Q: What does r2SCAN+rVV10 with HSE06 band edges give for CaFI on ZrSe2?
A: The conduction band offset of CaFI with respect to ZrSe2 is 3.13 eV.